Calculated properties

[r2SCAN] La2ScAg2 in P4/mbm: number of electrons in occupied 4d states per Ag atom = 9.7, centre of gravity of the occupied Ag 4d states with respect to the Fermi energy = -5.33 eV
[r2SCAN] cubic Ag2ZrTeO6 in Fm-3m: number of electrons in occupied 4d states per Ag atom = 10, centroid of the occupied Ag 4d PDOS (E_VBM = 0) = -1.22 eV, number of electrons in occupied 4d states per Zr atom = 1.9, centroid of the occupied Zr 4d PDOS (E_VBM = 0) = -4.01 eV, number of electrons in occupied 5s states per Te atom = 0.6, centroid of the occupied Te 5s PDOS (E_VBM = 0) = -9.77 eV